First-principles data

When FeCoNi2B4 (Pm) (-3% uniaxial strain along [100]) is calculated with DFT (r2SCAN), the first-shell Co bond distance (max.) is 2.146 angstrom and the average lateral strain is 1.019 %.

When BaCa3Ni (Pm-3m) is calculated with DFT (r2SCAN), the reflectivity at 450 nm is 58 %, the reflectivity at 550 nm is 46 %, the reflectivity at 633 nm is 54 % and the reflectivity at 650 nm is 55 %.

We ran DFT (r2SCAN) on crystalline Ta3NbN4 in contact with a-ZrO2, with 7 interfacial O atoms per nm² (remark: a learned potential made the glass) and found that its work function of the separated electrode is 6.702 eV.

When C8H7EuO9S (P-1) is calculated with r²SCAN+rVV10, the Vzz at the S nucleus is -1.92 ×10²¹ V/m², the EFG asymmetry (S) is 0.33, the magnitude of e²qQ/h at the S site is 3.22 MHz and the max. NQR freq. (S) is 1.64 MHz.

When ScInGa2N4 (C2/m) is calculated with TPSS (remark: doubtful: it includes the strain energy of another functional's geometry), the E_form is -0.4 eV per atom.

We ran r²SCAN, for its lowest face on LiHf3Re2 (P-3m1) and found that its γs is 1.75 J m-2 and its work function is 3.11 eV.

We ran r²SCAN+rVV10 with HSE06 band edges on rock-salt sodium iodide (110) on orthorhombic dicalcium stannide (100) and found that its valence band offset (NaI relative to Ca2Sn) is -3.27 eV and its conduction band offset (NaI relative to Ca2Sn) is 0.82 eV.

When FeCoNiZn (F-43m) is calculated with DFT (r2SCAN), the density of states at the Fermi level is 0.19 per eV per atom.

When CaTi2F10 (C2) is calculated with DFT (r2SCAN), the refractive index for light polarized at θ = 32° from z and φ = 180° from x is 1.471, the index of refraction for b-polarized light is 1.479 and the refractive index for light polarized at θ = 58° from z and φ = 0° from x is 1.481.

We ran DFT (r2SCAN) on RbScO2 (R-3m) and found that its calculated energy band gap is 3.8 eV.

When BaSn2S3 (P21/m) is calculated with r²SCAN+rVV10, the vibrational free energy F_vib at T = 50 K is 26 meV per atom, the vibrational free energy F_vib at T = 100 K is 21 meV per atom, the vibrational free energy F_vib at T = 200 K is -3 meV per atom, the vibrational free energy F_vib at T = 298 K is -37 meV per atom, the vibrational free energy F_vib at T = 600 K is -187 meV per atom and the vibrational free energy F_vib at T = 1000 K is -445 meV per atom.

We ran r²SCAN+rVV10 on BaMnBiF (P4/nmm) and found that its valence-band hole effective mass within the ab plane is 0.35 m₀.

When ScZr3Ir4 (Pmmm) is calculated with DFT (r2SCAN), the atomic volume is 17 A^3/atom.

When MgZrNi4 (F-43m) is calculated with hybrid DFT (HSE06), the bulk modulus is 162 GPa.

When Sc2MgHf (R-3m) is calculated with DFT (r2SCAN), the free-carrier plasma frequency is 2.22 eV, the rms band velocity at the Fermi level is 2.62 ×10⁵ m/s, the bulk resistivity × electron mean free path is 27.7 ×10⁻¹⁶ Ω m², the minimum plasma frequency is 0.56 eV, the maximum plasma frequency is 2.69 eV and the ρ × λ (best axis) is 18.9 ×10⁻¹⁶ Ω m².

We ran DFT (r2SCAN) on Y3IrPd2 (Cmmm) and found that its minimum yttrium–iridium bond distance d_min is 2.96 angstrom and its minimum yttrium–palladium bond distance d_min is 2.98 angstrom.

When NaZn3F7 (C2/c) is calculated with DFT (r2SCAN), the mh* (6° from c) is 0.88 m₀, the hole effective mass mh* at 6° from the (100) normal is 3.0 m₀ and the b-axis hole mass mh,b is 4.5 m₀.

We ran r²SCAN+U on MnAuO3 (P21/m) (at 600 K) and found that its median group velocity of heat-carrying phonons along the direction of highest thermal conductivity is 2.3 km/s and its median lifetime of heat-carrying phonons along the direction of highest thermal conductivity is 9.2 ps.

When Ta2Ti3CN4 (P3m1) is calculated with PBEsol+SOC, the average DOS within approximately ±0.2 eV of the Fermi level is 0.597 states/eV per atom, the largest on-site spin moment is 0.378 Bohr magnetons and the largest absolute orbital contribution to an atom's magnetic moment is 0.007 Bohr magnetons.

When ZnCrIrO6 (P42nm) is calculated with hybrid DFT (HSE06), the calculated min. direct gap is 0.57 eV.

When CuVO2 (R-3m) (temperature: 300) is calculated with Boltzmann equation in PET-OMat, on a structure that the potential relaxed and DFT didn't, the ratio of coherences' conductivity κC to total lattice thermal conductivity at 300 K (Boltzmann equation, machine-learned force field) is 1.15 %, the relative weight of the four-phonon channel in the scattering of phonons that carry heat, from MLIP-based Boltzmann transport at 300 K is 17.1 %, the phonon mean free path at which the normalized cumulative κL reaches 0.5 (BTE with an MLFF, T = 300 K) is 17.5 nm, the lattice contribution to the a-axis thermal conductivity at 300 K (MLFF + BTE) is 13.13 W/m·K, the BTE-calculated LTC along the b axis at 300 K using a machine-learning force field (MLFF) is 13.13 W/m·K and the c-axis κ_lat at 300 K from Boltzmann transport with a machine-learned force field is 23.08 W/m·K.

We ran DFT (r2SCAN) on Tl4SSe (C2/m) (-2.4% biaxial strain in the (010) plane, other dimensions held) and found that its calculated energy band gap is 0.0 eV.

When Sr5InAl8 (R-3m) is calculated with DFT (r2SCAN), the Vzz at the In nucleus is 2.38 ×10²¹ V/m², the EFG asymmetry (In) is 0.00, the magnitude of e²qQ/h at the In site is 44.4 MHz and the max. NQR freq. (In) is 7.39 MHz.

When Mg2Ge2As3P (C2) is calculated with DFT (r2SCAN), the optical dielectric constant is 9.58, the lattice contribution to the static dielectric constant is 2.15, the RI is 3.09, the refractive index anisotropy (Δn) is 0.137, the reflectance R (hν < Eg) is 0.262 and the electronic polarizability αe is 33.9 Å³ per formula unit.